chalcopyrite-type LiPN$_2$ / a model fitted to full electron-phonon transport (PBEsol, on bands fitted to HSE06's) / maximum n-type power factor (direction-averaged, from a model fitted to full matrix elements) 9.4 μW/(cm K²)
CdZnTe2 in I-42d, carriers: electrons / a model fitted to full electron-phonon transport (PBEsol, on bands fitted to HSE06's, with spin-orbit coupling) / maximum n-type power factor (direction-averaged, from a model fitted to full matrix elements) 8.9 μW/(cm K²)